DFT results

| compound | space group | functional | remark | result |
|---|---|---|---|---|
| LuZr3 | P4/mmm | vdW-DF-cx | - | cell volume V 93.92 Å³; number of formula units Z 1; volume per atom 23.48 Å³ |
| AgNi2MgGe2 | Pmn21 | PBEsol | - | cell volume V 178.5 Å³; number of atoms in the cell 12 |
| BiAgCa | P-6m2 | PBEsol | - | cell volume V (Z = 3) 235.3 Å³; volume per atom 26.14 Å³ |
| GeSi7C2 | Cm | PET-OMat-S (machine-learned potential) | - | cell volume V 330.9 Å³; number of atoms in the cell 20 |
| Cd2Ge2PSbAs2 | C2 | PBEsol | - | cell volume V 409.4 Å³; number of atoms in the cell 16; volume per atom 25.59 Å³ |
| monoclinic samarium orthophosphate | - | revPBE | - | cell volume V 301.7 Å³; number of atoms in the cell 24; volume per atom 12.57 Å³ |
| Sn4Si5Ge | Imm2 | r2SCAN | - | cell volume V 517.4 Å³; number of atoms in the cell 20 |
| Rb3KGe2I8 | Amm2 | PBEsol | doubtful: it relaxed to a cell whose proportions differ from the given one's by over 8% | cell volume V 1208 Å³; number of atoms in the cell 28 |
| Sb3AlAs4 | Pmm2 | MACE-MPA-0 (machine-learned potential) | - | cell volume V (Z = 1) 208.4 Å³ |
| HfZnCu2Te4 | P-42m | r2SCAN | - | cell volume V 224.9 Å³; number of atoms in the cell 8; volume per atom 28.11 Å³ |
| zinc blende mercuric telluride | - | PBEsol | - | cell volume V (8 atoms) 276.0 Å³; volume per atom 34.50 Å³ |
| BrCl (bromine chloride) | Cmcm | r²SCAN+D3(BJ) | - | cell volume V (8 atoms) 231.6 Å³; volume per atom 28.96 Å³ |
| Sn5Ge7Si4 | P3m1 | PBEsol | - | cell volume V 407.6 Å³; number of formula units Z 1 |
| PtTiZr2S8 | P2/m | rev-vdW-DF2 | - | cell volume V (12 atoms) 247.4 Å³ |
| CuPdTi6 | Pm-3 | optPBE-vdW | - | cell volume V 127.8 Å³; number of atoms in the cell 8 |
| PdHfGe | P4/nmm | PBE | - | cell volume V (Z = 2) 111.1 Å³ |